Calculated properties

| Compound | Symmetry | System | Method | Result |
|---|---|---|---|---|
| Nb5V5Cr2 | Pmmm | 1 + 1 superlattice | TPSS | D(E) averaged from about 0.4 eV below to about 0.4 eV above E_F 1.300 states/eV per atom |
| TaRhAl₂ | P4/mmm | Ti_{Ta}, 1 out of 8 | vdW-DF2 | D(E) averaged from about 0.4 eV below to about 0.4 eV above E_F 0.348 states/eV per atom |
| La₁₂AgAl₃ | P4/mmm | Cd_{Al} (site 2 of 2), 1 out of 6 | DFT (LDA) | D(E) averaged from about 0.4 eV below to about 0.4 eV above E_F 1.337 states/eV per atom |
| Ta₃W₂Co | Cmmm | - | DFT (PBEsol) | D(E) averaged from about 0.4 eV below to about 0.4 eV above E_F 0.777 states/eV per atom; spin polarisation in the vicinity of the Fermi level 5.74 %; largest on-site spin moment 0.808 μB |